First-principles data

We ran r²SCAN on a self-trapped hole polaron in monoclinic Sc₂S₃ [C2/m, No. 12] (remark: no self-trapped carrier was found) and found that its trapping energy is 0.00 eV.
We ran r²SCAN on a self-trapped hole in rock-salt MgS [Fm-3m] (remark: no self-trapped carrier was found) and found that its trapping energy is 0.00 eV.